Task: estimate the HSE result for Hf4ZrFe5 (P4/mmm, tetragonal).
Answer: E_f 0.11 eV atom⁻¹

Q: What does SCAN+rVV10 give for Ti2BAs (Cmcm, orthorhombic) (remark: doubtful: it includes the strain energy of another functional's geometry)?
A: The E_f is -0.80 eV atom⁻¹.

Task: estimate the r2SCAN+U result for NiPt3O6 (Cmmm).
Answer: E_f -0.82 eV atom⁻¹

Task: estimate the r2SCANh result for Ir5Ta9O30 (C2, monoclinic).
Answer: E_f -2.31 eV atom⁻¹